DFT results

## orthorhombic Sc2Se2Te in Immm, no. 71
r²SCAN+rVV10 results
electron density-of-states effective mass: 1.0 m0
effective DOS N_c (T = 300 K): 2.6e+19 per cm³
energy separation between the two lowest conduction bands: 0.19 eV
m_h*: 0.28 m0
hole density-of-states effective mass: 0.31 m0
N_V (300 K): 4.4e+18 per cm³

## CuUI6 in C2
r²SCAN+rVV10 results
electron density-of-states effective mass: 10 m0
effective DOS N_c (T = 300 K): 8e+20 per cm³
separation between the lowest conduction band and the next one of the same spin: 0.00 eV
m_h*: 6.3 m0
hole density-of-states effective mass: 4.2 m0
N_V (300 K): 2.2e+20 per cm³

## monoclinic Cl2HgInTl in P21/m, no. 11
r²SCAN+rVV10 results
electron density-of-states effective mass: 1.7 m0
effective DOS N_c (T = 300 K): 5.5e+19 per cm³
energy separation between the two lowest conduction bands: 0.08 eV
m_h*: 1.3 m0
hole density-of-states effective mass: 1.8 m0
N_V (300 K): 6.3e+19 per cm³

## rhombohedral O12RhSc6 in R-3, no. 148
r²SCAN results
electron density-of-states effective mass: 8.1 m0
effective DOS N_c (T = 300 K): 5.8e+20 per cm³
separation between the lowest conduction band and the next one of the same spin: 0.02 eV
m_h*: 5.1 m0
hole density-of-states effective mass: 6.1 m0
N_V (300 K): 3.8e+20 per cm³

## trigonal Br6InNaPa in P-31c, no. 163
r²SCAN+rVV10 results
electron density-of-states effective mass: 14 m0
effective DOS N_c (T = 300 K): 1.3e+21 per cm³
separation between the lowest conduction band and the next one of the same spin: 0.00 eV
spin splitting between the conduction band edges: 0.42 eV
hole density-of-states effective mass: 18 m0
N_V (300 K): 1.9e+21 per cm³

## Ba2CdTe3 in Pnma
r²SCAN+rVV10 results
electron density-of-states effective mass: 0.54 m0
effective DOS N_c (T = 300 K): 9.9e+18 per cm³
energy separation between the two lowest conduction bands: 0.00 eV
m_h*: 0.94 m0
hole density-of-states effective mass: 1.1 m0
N_V (300 K): 2.7e+19 per cm³

## rhombohedral Br8MgRb3Tl3 in R-3m, no. 166
r²SCAN+rVV10 results
electron density-of-states effective mass: 0.56 m0
effective DOS N_c (T = 300 K): 1e+19 per cm³
energy separation between the two lowest conduction bands: 0.44 eV
m_h*: 1.5 m0
hole density-of-states effective mass: 3.5 m0
N_V (300 K): 1.7e+20 per cm³

## monoclinic Ag3Cl5Rb2 in C2/m, no. 12
r²SCAN+rVV10 results
electron density-of-states effective mass: 0.45 m0
effective DOS N_c (T = 300 K): 7.7e+18 per cm³
energy separation between the two lowest conduction bands: 1.87 eV
m_h*: 2.5 m0
hole density-of-states effective mass: 7.8 m0
N_V (300 K): 5.4e+20 per cm³

## orthorhombic K2N2O5Rb2 in Immm, no. 71
r²SCAN results
electron density-of-states effective mass: 5.6 m0
effective DOS N_c (T = 300 K): 3.3e+20 per cm³
energy separation between the two lowest conduction bands: 0.03 eV
m_h*: 2.0 m0
hole density-of-states effective mass: 4.7 m0
N_V (300 K): 2.5e+20 per cm³

## monoclinic Na2OS2Ti in P21/c, no. 14
r²SCAN results
electron density-of-states effective mass: 12 m0
effective DOS N_c (T = 300 K): 1e+21 per cm³
energy separation between the two lowest conduction bands: 0.00 eV
m_h*: 3.8 m0
hole density-of-states effective mass: 4.0 m0
N_V (300 K): 2e+20 per cm³

## CuAuF6 in P21/c
r²SCAN results
electron density-of-states effective mass: 2.5 m0
effective DOS N_c (T = 300 K): 9.8e+19 per cm³
separation between the lowest conduction band and the next one of the same spin: 0.00 eV
spin splitting between the conduction band edges: 0.54 eV
m_h*: 0.57 m0
hole density-of-states effective mass: 1.3 m0

## orthorhombic barium hydrosulfide in Pnma, no. 62
r²SCAN results
electron density-of-states effective mass: 1.7 m0
effective DOS N_c (T = 300 K): 5.4e+19 per cm³
energy separation between the two lowest conduction bands: 0.39 eV
m_h*: 3.3 m0
hole density-of-states effective mass: 4.8 m0
N_V (300 K): 2.7e+20 per cm³

## Ni15O28 in P-1
r²SCAN+U results
electron density-of-states effective mass: 2.1 m0
effective DOS N_c (T = 300 K): 7.6e+19 per cm³
separation between the lowest conduction band and the next one of the same spin: 0.01 eV
spin splitting between the conduction band edges: 0.04 eV
m_h*: 7.2 m0
hole density-of-states effective mass: 3.9 m0

## monoclinic F5MoZn in P21/c, no. 14
r²SCAN+U results
electron density-of-states effective mass: 0.37 m0
effective DOS N_c (T = 300 K): 5.8e+18 per cm³
separation between the lowest conduction band and the next one of the same spin: 0.49 eV
spin splitting between the conduction band edges: 0.20 eV
m_h*: 11 m0
hole density-of-states effective mass: 10 m0

## C13H23BN2 in P21
r²SCAN+rVV10 results
electron density-of-states effective mass: 5.1 m0
effective DOS N_c (T = 300 K): 2.9e+20 per cm³
energy separation between the two lowest conduction bands: 0.13 eV
m_h*: 13 m0
hole density-of-states effective mass: 8.7 m0
N_V (300 K): 6.4e+20 per cm³

## orthorhombic SrCuCmS3 in Cmcm, no. 63
r²SCAN results
electron density-of-states effective mass: 0.78 m0
effective DOS N_c (T = 300 K): 1.7e+19 per cm³
separation between the lowest conduction band and the next one of the same spin: 0.42 eV
m_h*: 1.6 m0
hole density-of-states effective mass: 2.0 m0
N_V (300 K): 7e+19 per cm³

## rhombohedral AgLaSe2 in R-3m, no. 166
r²SCAN+rVV10 results
electron density-of-states effective mass: 2.5 m0
effective DOS N_c (T = 300 K): 9.8e+19 per cm³
energy separation between the two lowest conduction bands: 0.63 eV
m_h*: 0.59 m0
hole density-of-states effective mass: 4.2 m0
N_V (300 K): 2.2e+20 per cm³

## monoclinic ordered Cs1.5Na0.5MgPb in Pm, no. 6
r²SCAN results
electron density-of-states effective mass: 0.20 m0
effective DOS N_c (T = 300 K): 2.2e+18 per cm³
energy separation between the two lowest conduction bands: 0.17 eV
m_h*: 1.7 m0
hole density-of-states effective mass: 3.5 m0
N_V (300 K): 1.6e+20 per cm³

## monoclinic Fe3MnO16P4 in Pc, no. 7
r²SCAN+U results
electron density-of-states effective mass: 19 m0
effective DOS N_c (T = 300 K): 2e+21 per cm³
separation between the lowest conduction band and the next one of the same spin: 0.52 eV
m_h*: 16 m0
hole density-of-states effective mass: 10 m0
N_V (300 K): 8.4e+20 per cm³

## monoclinic AsBrCa2 in C2/c, no. 15
r²SCAN+rVV10 results
electron density-of-states effective mass: 1.0 m0
effective DOS N_c (T = 300 K): 2.6e+19 per cm³
energy separation between the two lowest conduction bands: 0.00 eV
m_h*: 0.90 m0
hole density-of-states effective mass: 0.98 m0
N_V (300 K): 2.4e+19 per cm³

## orthorhombic InK2Na3O4 in Pnnm, no. 58
r²SCAN results
electron density-of-states effective mass: 0.39 m0
effective DOS N_c (T = 300 K): 6.2e+18 per cm³
energy separation between the two lowest conduction bands: 1.69 eV
m_h*: 6.8 m0
hole density-of-states effective mass: 11 m0
N_V (300 K): 9.5e+20 per cm³

## triclinic Na4O5Te in P-1, no. 2
r²SCAN results
electron density-of-states effective mass: 0.47 m0
effective DOS N_c (T = 300 K): 8e+18 per cm³
energy separation between the two lowest conduction bands: 1.81 eV
m_h*: 19 m0
hole density-of-states effective mass: 17 m0
N_V (300 K): 1.7e+21 per cm³

## monoclinic Br7MoNa3 in Cm, no. 8
r²SCAN+U+rVV10 results
electron density-of-states effective mass: 6.1 m0
effective DOS N_c (T = 300 K): 3.7e+20 per cm³
separation between the lowest conduction band and the next one of the same spin: 1.45 eV
m_h*: 18 m0
hole density-of-states effective mass: 13 m0
N_V (300 K): 1.1e+21 per cm³

## Cs3Pm3PuS8 in R-3m
r²SCAN+rVV10 results
electron density-of-states effective mass: 15 m0
effective DOS N_c (T = 300 K): 1.4e+21 per cm³
separation between the lowest conduction band and the next one of the same spin: 0.09 eV
m_h*: 1.7 m0
hole density-of-states effective mass: 3.1 m0
N_V (300 K): 1.4e+20 per cm³